First-principles data

Calculations on A15 AuTa₃ [Pm3̄n, No. 223] (uniaxial strain ∥ [001]: +1%, transverse dimensions constant) with HSE (remark: without LO-TO splitting) yield an ω_max(Γ) of 249 cm⁻¹.
Calculations on Pnma CaTiO3(001) on F-43m ZnSe(110) with r²SCAN+rVV10 yield a work of separation per unit area of 1.08 J m⁻², a shortest film–substrate distance of 2.01 Å and an interface dipole potential step ΔV of -1.71 eV.
With HSE, we obtain for holes trapped by the film itself in hydrogenated amorphous silicon, with 10% H (mean value for the sites sampled) (remark: this method failed its lab check in oxides; a learned potential made the glass) a (+/0) level relative to the valence band maximum of 0.19 eV and a (+/0) level's depth below the conduction band minimum of 1.29 eV.
Calculations on CrNiMg₁₄O₁₆ [Pmmm, No. 47] with r²SCAN+U yield an avg. Bader charge (Mg) of 1.74 e, an avg. Bader charge (Ni) of 1.18 e, an avg. Bader charge (Cr) of 1.46 e and an avg. Bader charge (O) of -1.69 e.
With GGA-PBEsol, we obtain for Ni₅Co₄Mn₃ [Amm2, No. 38] a density of states N(E) averaged over approximately EF ± 0.4 eV of 1.401 states/eV per atom, a spin polarization ratio near the Fermi energy of 29.90 % and a largest atomic spin magnetic moment of 2.513 Bohr magnetons.
With r²SCAN with HSE06 band edges, we obtain for Mg on Cu's site in YCuW2O8 [P-1] (in the growth that favours it most) (remark: further charges may be stable) a defect formation energy of the 0 charge state for EF at the valence band edge of 1.68 eV.
Calculations on the magnesium (0001)/trigonal silicon nitride (101̄0) interface with r²SCAN+rVV10 yield a shortest film–substrate distance of 2.03 Å and an interface dipole potential step ΔV of -2.21 eV.
With r²SCAN+rVV10 with HSE06 band edges, we obtain for a Te self-interstitial in ZnCd₄Te₅ [R3m, No. 160] an unpaired electron count at charge +1 of 1 and an unpaired electron count at charge 0 of 0.00.
With r²SCAN + SOC, we obtain for AlIn₂AsSe₃ [Cm, No. 8] (remark: The undoped crystal's own electrons and holes change the coefficient by 10 μV/K or more up to 10¹⁸ per cm³ at 900 K, and the second set's often at heavier doping and lower temperature too. Those values hang on the gap, and on giving electrons and holes the same relaxation time. r2SCAN usually makes a gap too narrow. HSE06 gives these bands a gap of 1.36 eV) a ni at 600 K of 4.5e+15 cm^-3 and a ni at 900 K of 1.7e+17 cm^-3.
Calculations on amorphous Si57N43 at 2.342 g/cm³ with r²SCAN+rVV10 (remark: a learned potential made the glass) yield a Young's modulus E of 150.564 GPa, a bond length averaged over all bonds of 1.930 Å, a per-atom formation energy of -0.634 eV per atom and a hydrostatic pressure of -7.098 GPa.
With r²SCAN + SOC, we obtain for electron transport in NbLi₂O₃ [C2/m, No. 12] (remark: The undoped crystal's own electrons and holes change the coefficient by 10 μV/K or more up to 10¹⁸ per cm³ at 600 K and up to 10¹⁹ at 900 K, and the second set's often at heavier doping and lower temperature too. Those values hang on the gap, and on giving electrons and holes the same relaxation time. r2SCAN usually makes a gap too narrow. HSE06 gives these bands a gap of 1.64 eV) a thermopower at 900 K for a doping level of 1e+18 cm⁻³ of -59 uV/K, a thermopower at 900 K for a doping level of 1e+19 cm⁻³ of -334 uV/K, a thermopower at 900 K for a doping level of 1e+20 cm⁻³ of -368 uV/K and a thermopower at 900 K for a doping level of 1e+21 cm⁻³ of -177 uV/K.
With r²SCAN+U, we obtain for YVF6 [Fm-3m] (remark: has imaginary modes) a most imaginary phonon frequency of -23 cm⁻¹, an ω_max of 655 cm⁻¹ and a frequency of the highest longitudinal optical (LO) mode at the Γ point of 649 cm⁻¹.
With r²SCAN+U, we obtain for InMnMgO₄ [P4₁22, No. 91] an E above hull of 35 meV atom⁻¹ and a ρ of 5.29 g cm⁻³.
Calculations on TlGeVBr₆ [P312, No. 149] with r²SCAN+U+rVV10 yield a theoretical minimum direct energy gap of 0.55 eV and a theoretical SOC-corrected band gap of 0.46 eV.
With the RPA on the volume (on r²SCAN's orbitals), we obtain for ZnMg₈N₆ [P6₃/mcm, No. 193] an equilibrium volume V0 within the random phase approximation (RPA) of 12.47 Å³ per atom.
With r²SCAN, we obtain for Ni₂Ta₄O [Fd3̄m, No. 227] a volume of 13.7 Å³ per atom.